Calculated properties

We ran r2SCAN+rVV10 on the Y(0001)/1L GaTe junction (remark: the sheet didn't stay whole) and found that its energy per unit area to separate the interface into unrelaxed slabs is 2.78 J/m^2, its vertical separation d_z at the interface is 2.38 angstrom, its work function Φ of the contact is 3.34 eV and its E_vac(with sheet) − E_vac(without sheet) is 1.23 eV.
When a neutral native C interstitial in C5 Mo1 Ta2 Zr2 (C2/m) (30-atom supercell) is calculated with r2SCAN, the N(E) within ~0.4 eV of E_F is 0.308 states/eV per atom.
When Ga4 Mg1 Rh1 (Pmma) is calculated with r2SCAN, the D(E_F) is 0.21 per eV per atom.
We ran r2SCAN+U+rVV10 on Cs2 I6 Li1 V1 (C2/m) and found that its E_form is -1.26 eV per atom.
We ran r2SCAN+D3(BJ)-ATM on Au1 Cl2 Cs4 H1 (P2/m) and found that its calculated minimum direct band gap is 2.819 eV.
We ran r2SCAN on BaSrIn2Ge2 (P-3m1) and found that its Ba-site V_zz is 2.21 ×10²¹ V/m², its EFG asymmetry parameter η at the Ba site is 0.00, its modulus of the barium nuclear quadrupole coupling e²Qq/h is 12.6 MHz, its max. NQR freq. (Ba) is 6.32 MHz, its Sr-site V_zz is 1.67 ×10²¹ V/m² and its EFG asymmetry parameter η at the Sr site is 0.00.
We ran r2SCAN+rVV10 on NiTeS (P3m1) and found that its calculated E_g (monolayer) is 0.00 eV.
When the TiSe2/1L BiOBr junction is calculated with r2SCAN+rVV10, the energy per unit area to separate the interface into unrelaxed slabs is 0.224 J/m^2, the vertical separation d_z at the interface is 3.408 angstrom, the work function Φ of the contact is 5.445 eV and the E_vac(with sheet) − E_vac(without sheet) is -0.085 eV.